Within r²SCAN, PaFe₄P₁₂ (space group Im3̄) is found to have a mean Bader basin volume (Pa) of 18.2 Å³, a mean Bader basin volume (Fe) of 9.8 Å³ and a mean Bader basin volume (P) of 14.6 Å³.
Zr2PdGa2 (space group P4/mbm) was studied in r²SCAN, where its mean Bader basin volume (Zr) equals 15.6 Å³, its mean Bader basin volume (Pd) equals 22.6 Å³ and its mean Bader basin volume (Ga) equals 18.0 Å³.
HgGa₂O₄ (space group Fd3̄m) was studied in r²SCAN, where its mean Bader basin volume (Hg) equals 19.6 Å³, its mean Bader basin volume (Ga) equals 7.4 Å³ and its mean Bader basin volume (O) equals 11.9 Å³.
Mn2RhAu6 (space group C2/m) was studied in r²SCAN, where its mean Bader basin volume (Mn) equals 11.0 Å³, its mean Bader basin volume (Rh) equals 16.2 Å³ and its mean Bader basin volume (Au) equals 18.5 Å³.